First-principles data

Q: What does r2SCAN meta-GGA give for BaTiO3 (barium titanium oxide) (P4bm)?
A: The unit cell volume is 259.8 Å³, the number of formula units Z is 4 and the volume per atom is 12.99 Å³.

Q: What does DFT (PBE) give for CuAlO2 (P3m1)?
A: The unit cell volume (Z = 1) is 45.82 Å³.

Task: estimate the DFT (PBEsol) result for Co8RhIr intermetallic (P3m1).
Answer: unit cell volume 113.0 Å³ and number of atoms in the cell 10

Q: What does PET-OMAD-S (machine-learned potential) give for PtZnIn intermetallic (F-43m)?
A: The unit cell volume is 233.0 Å³, the number of formula units Z is 4 and the volume per atom is 19.42 Å³.

Q: What does MACE-MPA-0 (machine-learned potential) give for B20 CrSi?
A: The unit cell volume is 100.3 Å³, the number of atoms in the cell is 8 and the volume per atom is 12.53 Å³.

Task: estimate the DFT-LDA result for AlB2 (aluminum boride) (P6/mmm).
Answer: unit cell volume (Z = 1) 24.62 Å³ and volume per atom 8.208 Å³

Q: What does DFT (PBEsol) give for Ti5MoAl2C4 (titanium molybdenum aluminum carbide) (P-3m1)?
A: The unit cell volume (Z = 1) is 148.5 Å³ and the volume per atom is 12.37 Å³.

Task: estimate the DFT (PBE) result for Ge.
Answer: unit cell volume (8 atoms) 190.7 Å³ and volume per atom 23.84 Å³